DFT results

With r2SCAN, we obtain for rhombohedral BaCN2 [R-3m, rhombohedral] an electron effective mass in the ab plane of 0.58 mₑ and an electron mass parallel to the c-axis of 0.61 mₑ. With r2SCAN+U, we obtain for rhombohedral ZnFeTiP3O12 [R3c, rhombohedral] an electron mass parallel to the c-axis of 38 mₑ. Calculations on SrCaAg2P2 [P-3m1] with r2SCAN yield an electron effective mass in the ab plane of 0.49 mₑ and an electron mass parallel to the c-axis of 2.4 mₑ. With r2SCAN, we obtain for orthorhombic RuBiY2O8 [Cmmm, orthorhombic] an electron effective mass m_e* along the a direction of 4.9 mₑ, an electron effective mass along b of 4.9 mₑ and an electron mass parallel to the c-axis of 22 mₑ. Calculations on rhombohedral Sc7CoBr12 [R-3, rhombohedral] with r2SCAN+rVV10 yield an electron effective mass in the ab plane of 14 mₑ and an electron mass parallel to the c-axis of 6.5 mₑ. Calculations on hexagonal GaScS2 [P6_3/mmc, hexagonal] with r2SCAN yield an electron effective mass in the ab plane of 0.64 mₑ and an electron mass parallel to the c-axis of 11 mₑ. Calculations on monoclinic Zn2PbK2Se4 [C2/m, monoclinic] with r2SCAN+rVV10 yield an effective mass m_n* for electrons 8° away from the a axis of 0.22 mₑ, an electron effective mass along b of 0.56 mₑ and an electron effective mass in a direction tilted 8 degrees from the perpendicular to the ab plane of 2.1 mₑ. Calculations on monoclinic TlFrSb [C2/m, monoclinic] with r2SCAN+rVV10 yield an electron effective mass m_e* at 2° from c of 0.22 mₑ, an effective mass of conduction electrons along a direction inclined 2° to the reciprocal lattice vector a* of 0.32 mₑ and an electron effective mass along b of 1.1 mₑ. With r2SCAN+rVV10, we obtain for monoclinic UY2Rb3S6 [C2/m, monoclinic] an electron effective mass m_e* along the a direction of 0.40 mₑ, an electron effective mass along b of 0.41 mₑ and an effective mass of electrons along the ab-plane normal of 0.67 mₑ. Calculations on orthorhombic PdTl2ICl3 [Amm2, orthorhombic] with r2SCAN+rVV10 yield an electron mass parallel to the c-axis of 0.44 mₑ, an electron effective mass along b of 0.60 mₑ and an electron effective mass m_e* along the a direction of 3.8 mₑ. Calculations on CaSn2S3 [I4/mmm] with r2SCAN yield an electron effective mass in the ab plane of 0.16 mₑ and an electron mass parallel to the c-axis of 2.1 mₑ. Calculations on rhombohedral PaTmPb2S6 [R3, rhombohedral] with r2SCAN+rVV10 yield an electron mass parallel to the c-axis of 38 mₑ. With r2SCAN+U+rVV10, we obtain for rhombohedral ordered Cs0.5K0.5NiCl4 [R-3, rhombohedral] an electron effective mass in the ab plane of 14 mₑ and an electron mass parallel to the c-axis of 34 mₑ. Calculations on rhombohedral Ag3TeSe3Cl [R3m, rhombohedral] with r2SCAN+rVV10 yield an electron effective mass in the ab plane of 0.40 mₑ and an electron mass parallel to the c-axis of 1.0 mₑ. With r2SCAN, we obtain for orthorhombic RbAgH2F4 [I222, orthorhombic] an electron effective mass m_e* along the a direction of 0.57 mₑ, an electron mass parallel to the c-axis of 0.59 mₑ and an electron effective mass along b of 0.67 mₑ. With r2SCAN, we obtain for orthorhombic Y2GeO5 [Pnma, orthorhombic] an electron effective mass along b of 0.46 mₑ, an electron mass parallel to the c-axis of 0.50 mₑ and an electron effective mass m_e* along the a direction of 0.54 mₑ. With r2SCAN+rVV10, we obtain for rhombohedral InZn2CsCl8 [R-3, rhombohedral] an electron effective mass in the ab plane of 0.66 mₑ and an electron mass parallel to the c-axis of 1.2 mₑ. With r2SCAN, we obtain for tetragonal ZnBaH4 [I4_1/amd, tetragonal] an electron effective mass in the ab plane of 0.37 mₑ and an electron mass parallel to the c-axis of 0.77 mₑ. Calculations on monoclinic C19H13BrO2 [P2_1, monoclinic] with r2SCAN+rVV10 yield an electron effective mass along b of 2.0 mₑ and an electron effective mass m_e* along the a direction of 5.6 mₑ. With r2SCAN+rVV10, we obtain for LiDyTe2 [P-3m1] an electron effective mass in the ab plane of 0.38 mₑ and an electron mass parallel to the c-axis of 1.1 mₑ. Calculations on CsCOF3 [P21/c] with r2SCAN yield an electron effective mass along b of 0.54 mₑ, an electron effective mass in a direction tilted 3 degrees from the perpendicular to the ab plane of 0.55 mₑ and an effective mass m_n* for electrons 3° away from the a axis of 0.57 mₑ. Calculations on orthorhombic TlRbF2 [Pmc2_1, orthorhombic] with r2SCAN yield an electron effective mass along b of 0.30 mₑ, an electron effective mass m_e* along the a direction of 0.39 mₑ and an electron mass parallel to the c-axis of 2.4 mₑ. With r2SCAN+rVV10, we obtain for C20H22Cl2CuN2O2 [P-1] a [1−11]-direction electron mass of 5.0 mₑ. With r2SCAN+rVV10, we obtain for SiAs [R-3m] an electron effective mass in the ab plane of 0.29 mₑ and an electron mass parallel to the c-axis of 0.35 mₑ.